{"formula": "SrPt2AlSi", "sg": "#119", "xc": "r2SCAN meta-GGA", "E_hull [meV/atom]": 111, "cohesive energy of the solid [eV/atom]": 5.27, "N(EF) [per eV per atom]": 0.45, "bare Sommerfeld coefficient [mJ/(mol K²)]": 5.25, "mass per unit volume [g/cm^3]": 9.16, "formation energy with SOC [eV/atom]": -0.971}
{"formula": "Ba3Ag4In4", "sg": "#71", "xc": "r2SCAN meta-GGA", "E_hull [meV/atom]": 67, "cohesive energy of the solid [eV/atom]": 2.85, "N(EF) [per eV per atom]": 0.71, "bare Sommerfeld coefficient [mJ/(mol K²)]": 18.5, "mass per unit volume [g/cm^3]": 6.56}
{"formula": "Sc2PdAg", "sg": "#225", "xc": "r2SCAN meta-GGA", "lowest optical phonon frequency at Γ (imaginary shown as negative) [1/cm]": 65.76, "average linear CTE at 300 K [ppm/°C]": 14.55, "Grüneisen coefficient at a temperature of 300 K": 2.130, "isobaric heat capacity Cp at T = 300 K [J/(mol K)]": 100.64, "entropy (298.15 K) [J/(mol K)]": 165.64}
{"formula": "Ca6Pd2Si", "sg": "P-62m", "xc": "r2SCAN meta-GGA", "E_hull [meV/atom]": 75, "cohesive energy of the solid [eV/atom]": 3.29, "N(EF) [per eV per atom]": 0.60, "bare Sommerfeld coefficient [mJ/(mol K²)]": 12.69, "mass per unit volume [g/cm^3]": 3.23}
{"formula": "LiPa2PuS4", "sg": "P2/m", "xc": "r2SCAN meta-GGA", "E_hull [meV/atom]": 39, "cohesive energy of the solid [eV/atom]": 5.49, "N(EF) [per eV per atom]": 0.49, "bare Sommerfeld coefficient [mJ/(mol K²)]": 9.12, "mass per unit volume [g/cm^3]": 8.32, "formation energy with SOC [eV/atom]": -1.812}
{"formula": "Bi2ReO6", "sg": "Aea2", "xc": "r2SCAN meta-GGA", "E_hull [meV/atom]": 12, "cohesive energy of the solid [eV/atom]": 4.78, "N(EF) [per eV per atom]": 0.29, "bare Sommerfeld coefficient [mJ/(mol K²)]": 6.12, "mass per unit volume [g/cm^3]": 9.72, "formation energy with SOC [eV/atom]": -1.430}
{"formula": "Sr2PdPt3Al4", "sg": "#115", "xc": "r2SCAN meta-GGA", "E_hull [meV/atom]": 0.0, "cohesive energy of the solid [eV/atom]": 4.92, "N(EF) [per eV per atom]": 0.47, "bare Sommerfeld coefficient [mJ/(mol K²)]": 11.0, "mass per unit volume [g/cm^3]": 8.19, "formation energy with SOC [eV/atom]": -0.997}
{"formula": "GeAsSe", "sg": "#12", "xc": "r2SCAN+rVV10", "constant-volume heat capacity at 50 K [J/(mol K)]": 25.2, "constant-volume heat capacity at 100 K [J/(mol K)]": 47.7, "constant-volume heat capacity at 200 K [J/(mol K)]": 65.1, "constant-volume heat capacity at 298 K [J/(mol K)]": 70.2, "constant-volume heat capacity at 600 K [J/(mol K)]": 73.5, "constant-volume heat capacity at 1000 K [J/(mol K)]": 74.4}